Computed values

| Crystal | Space group | Functional | Remark | Result |
|---|---|---|---|---|
| rock-salt HfN | Fm-3m | GGA-PBE | - | cell volume (8 atoms) 93.23 Å³ |
| Zn2AsBr | R3m | LDA | - | conventional cell volume (hexagonal axes, 12 atoms) 283.4 Å³; volume per atom 23.61 Å³ |
| KAuS | Cmcm | AM05 | - | volume of the unit cell (12 atoms) 343.7 Å³ |
| Zn2SnGeP4 | Pm, #6 | PET-OMAD-S (machine-learned potential) | - | unit cell volume 168.0 Å³; number of formula units Z 1 |
| Zr4PtAg | P4/mmm, #123 | EAM (force field) | - | unit cell volume (6 atoms) 127.2 Å³; volume per atom 21.19 Å³ |
| MoNi3Ga2 | P4/mmm | GGA-PBEsol | - | conventional cell volume 72.72 Å³; number of atoms in the cell 6; volume per atom 12.12 Å³ |
| NbWIr2O8 | Pm, #6 | MACE-MPA-0 (machine-learned potential) | doubtful: it relaxed to a cell whose proportions differ from the given one's by over 8% | unit cell volume 141.0 Å³; number of atoms in the cell 12 |
| CoSnN2 | P3m1 | PET-OMat-S (machine-learned potential) | - | conventional cell volume (Z = 1) 52.36 Å³ |
| BaGa2UCl8 | Pmmm | r²SCAN+rVV10 | - | volume of the unit cell (12 atoms) 337.3 Å³; volume per atom 28.11 Å³ |
| K5OIBr2 | Immm, #71 | r²SCAN+rVV10 | - | unit cell volume (Z = 2) 594.0 Å³ |
| NbCoPb | F-43m, #216 | HSE | - | cell volume V 213.7 Å³; number of atoms in the cell 12 |
| SiGe | R3m, #160 | GGA-PBEsol | - | volume of the unit cell (hexagonal axes, 54 atoms) 1146 Å³ |